DFT results

1. HfZrO4 in Pc, La on Hf's site next to Y on Zr's site, an ordered alloy: PBE0 (remark: the host may rearrange around La_Hf–Y_Zr(+2); the host may rearrange around La_Hf(+1); the host may rearrange around Y_Zr(+1)) binding energy for La$_{\mathrm{Hf}}^{+1}$ + Y$_{\mathrm{Zr}}^{+1}$ → (La$_{\mathrm{Hf}}$-Y$_{\mathrm{Zr}}$)$^{+2}$ (energy released on pairing) 0.71 eV
2. Al$_3$Ga$_5$N$_4$P$_4$ in No. 160, As-on-N substitution (As$_{\mathrm{N}}$) (site 2 of 4), 1/12 substitution: PET-OMat-S+D3(BJ) (machine-learned potential) energy of substitution 0.48 eV
3. Bi$_6$O$_{20}$SrV$_4$ in No. 2: HSE06 hybrid DFT calculated E$_{gap}$ 4.04 eV
4. BaF$_5$Tl in No. 62: HSE06 hybrid DFT calculated direct gap E$_g$^dir 4.63 eV
5. Be$_9$N$_8$Sc$_2$ in No. 194: r2SCAN meta-GGA magnetization M 0.00 μB/atom
6. LaGa$_2$(10$\bar{1}$2) [P6/mmm]/silver aluminum selenide (101) [I$\bar{4}$2d] stack: r²SCAN+rVV10 minimum interfacial distance 2.48 angstrom, interface dipole potential step ΔV -1.68 eV
7. zircon-type lutetium orthovanadate, H in an interstitial position (H$_{\mathrm{i}}$): r²SCAN with HSE06 band edges ZPL position for hole capture by a center of charge 0 3.53 eV, lattice relaxation energy for hole capture by the 0 charge state 1.06 eV, ⟨ħω⟩ (h⁺ capture, initial q = 0) 81 meV, lower bound on the Huang–Rhys factor S for hole capture in charge state 0 13.2, classical nonradiative hole-trapping barrier (defect charge 0 before capture) 1.42 eV, emission peak energy for radiative hole capture in charge state 0 2.46 eV
8. Al$_{22.6}$Zr$_{11.1}$Si$_{3.3}$O$_{62.9}$ glass: r²SCAN+rVV10 (remark: a learned potential made the glass) mass density (ρ) 3.881 g/cc, Young's modulus 140.754 GPa, mean cationic coordination number ⟨CN⟩ 5.005, bond length averaged over all bonds 1.913 angstrom, energy of formation from the elements -3.323 eV per atom
9. TaNiSi in F-43m, -1% biaxial strain in the (001) plane: HISS lowest optical-branch frequency at the BZ center (negative for an imaginary mode) 246.4 1/cm
10. HfO$_4$Zn$_2$ in No. 12: SCAN+rVV10 calculated minimum direct band gap 3.212 eV
11. B$_2$BaO$_6$Si in No. 148, for T = 600 K: r2SCAN meta-GGA lattice thermal conductivity κ$_L$ of an individual 100 nm crystallite along the a axis 4.8 W/m-K, lattice contribution to the thermal conductivity along b within one grain of size 100 nm 4.8 W/m-K, intragranular κ$_{lat}$ along the c axis (grain size 100 nm) 1.1 W/m-K
12. Cu$_3$Ni in No. 139: r2SCAN meta-GGA shear modulus of elasticity 66.7 GPa, Young's modulus 178 GPa, Poisson coefficient 0.34, calculated density 9.31 g/cc, incompressibility K 180 GPa, elastic anisotropy (universal index) 1.9